Simulation summary

crystal; symmetry; system; theory; result
ErCuS2; Pnma, #62; -; r²SCAN; "11 component of the elastic stiffness tensor in Voigt notation 118 GPa; 12 component of the elastic stiffness tensor in Voigt notation 49.0 GPa; 13 component of the elastic stiffness tensor in Voigt notation 63.5 GPa; 22 component of the elastic stiffness tensor in Voigt notation 141 GPa; 23 component of the elastic stiffness tensor in Voigt notation 51.2 GPa; 33 component of the elastic stiffness tensor in Voigt notation 142 GPa"
Al2WO6; P-31m; -3.6% biaxial strain in the (0001) plane, other dimensions held; AM05; "average ε∞ 5.171; directionally averaged long-wavelength refractive index 2.274; linear birefringence (e-ray index minus o-ray index) 0.202"
Rb3Cu2HgF9; C2; -; r²SCAN+U; "E_hull 10 meV atom⁻¹; theoretical density 5.45 g/cm³; energy of formation including the spin-orbit interaction -2.319 eV/atom"
SbSeBr; Pnma, #62; -; r²SCAN+rVV10; "conduction-band density-of-states effective mass 1.1 m₀; effective conduction band density of states (300 K) 2.8e+19 per cm³; E_CB2 − E_CB1 0.00 eV; hole effective mass 0.87 m₀; density of states effective mass of holes 1.3 m₀; effective density of states in the valence band at 300 K 3.7e+19 per cm³"